Calculated properties

crystal & symmetry & system & method & remark & result \\
\hline
C11H11NO6 & #2 & - & r2SCAN + SOC & - & spin-orbit-induced spin splitting in the valence band 0.00 meV; spin-splitting coefficient αVB 0.00 eV Å; SOC-induced conduction-band spin splitting 0.00 meV; spin-splitting parameter α of the conduction band 0.00 eV Å \\
Ba3Si6O12N2 & #147 & n-type conduction & HSE06 + SOC & - & peak relaxation-time-normalized power factor at room temperature 2.9 ×10¹⁰ W/(m K² s); peak relaxation-time-normalized power factor at 600 K 7.7 ×10¹⁰ W/(m K² s); peak relaxation-time-normalized power factor at 900 K 13 ×10¹⁰ W/(m K² s) \\
BaCu4Se3 & #63 & bismuth substituting for selenium (Bi_Se) (6-fold site), substituted fraction x = 1/12 & r²SCAN & - & cell parameter a 4.090 Å; unit-cell edge length b 15.51 Å; c-axis lattice parameter 10.28 Å; average bond length at the dopant site (6 nearest neighbors) 2.754 Å; volume change per atom 1.879 % \\
In2SnTe & I-42d & neutral In vacancy, 32-atom cell & r²SCAN & - & mean radial shift ⟨Δr⟩ of the defect's first neighbours (negative if inward) -0.331 Å; largest displacement of a host atom 0.826 Å \\
PbAcCu2F8 & I-4 & - & r2SCAN+U & - & electric field gradient Vzz at Pb -0.76 ×10²¹ V/m²; EFG asymmetry parameter η at the Pb site 0.00; electric field gradient Vzz at Ac -11.5 ×10²¹ V/m²; EFG asymmetry parameter η at the Ac site 0.00 \\
NaGaOSe & #26 & - & r²SCAN & - & Se 4p orbital occupancy per atom 4.7; centroid of the occupied Se 4p PDOS (E_VBM = 0) -1.28 eV \\
Ir4PdGa5 & #123 & - & r²SCAN & - & shear elastic modulus 67.3 GPa; elastic modulus 183 GPa; transverse contraction ratio 0.36; ρ_calc 14.5 g cm⁻³; B 219 GPa; universal elastic anisotropy (AU) 0.91 \\
amorphous iron-cobalt-aluminum-boron (39 at.% Fe, 31 at.% Co, 10 at.% Al and 20 at.% B) & - & - & r²SCAN & a learned potential made the glass; this method failed its lab check & lattice thermal conductivity κL at room temperature 0.87 W/m-K \\
La2B4O9 & #2 & - & r²SCAN & - & ρ_calc 4.98 g cm⁻³; energy relative to competing phases 5 meV per atom; cohesive energy per atom 6.98 eV/atom \\
Zr2Si & #139 & - & SG4 & - & average DOS within approximately ±0.2 eV of the Fermi level 0.590 states/eV per atom \\
Ba2SnTe3 & C2/m & temperature: 600, bands: hse06, carriers: electrons, doping: 19 & r2SCAN's bands fitted to HSE06's (with spin-orbit coupling) & - & HSE06+SOC band gap of the bands used 2.13 eV \\
K2MgMnBr6 & #14 & - & r2SCAN+U+rVV10 & - & average Bader volume of K 21.1 Å^3; average Bader volume of Mg 6.0 Å^3; average Bader volume of Mn 12.3 Å^3; average Bader volume of Br 37.2 Å^3 \\